Calculations on a dilute Al solute in NbRuP in Pnma with r²SCAN (remark: it replaces P) yield a dissolution enthalpy under solute-saturated conditions of 1.21 eV and a volume change ΔV of 4.5 Å³ per solute atom. With r²SCAN, we obtain for Pd at infinite dilution in cubic titanium tantalum nitride Ti<sub>7</sub>TaN<sub>8</sub> in Fm-3m, No. 225 (remark: it replaces Ta) a dissolution enthalpy under solute-saturated conditions of 2.98 eV and a volume change ΔV of 2.5 Å³ per solute atom.